DFT results

Ga7AlP8 in F-43m by r²SCAN -> direction-averaged coefficient of linear thermal expansion (CLTE) at room temperature 5.1 10⁻⁶/K, mean coefficient of linear thermal expansion from 300 to 1000 K 6.0 10⁻⁶/K, coefficient of thermal expansion at room temperature in the full quasiharmonic approximation 5.2 10⁻⁶/K, average Gruneisen parameter at room temperature 0.75, (∂P/∂T)_V at room temperature 1.3 MPa/K, relative volume increase due to zero-point motion 0.47 % of volume
copper indium ditelluride in I-42d by r²SCAN+rVV10 -> direction-averaged coefficient of linear thermal expansion (CLTE) at room temperature 8.8 10⁻⁶/K, mean coefficient of linear thermal expansion from 300 to 1000 K 9.1 10⁻⁶/K, coefficient of thermal expansion at room temperature in the full quasiharmonic approximation 9.3 10⁻⁶/K, average Gruneisen parameter at room temperature 1.01, (∂P/∂T)_V at room temperature 1.4 MPa/K, relative volume increase due to zero-point motion 0.35 % of volume; vs lab value: linear thermal expansion coefficient 7.1 10⁻⁶/K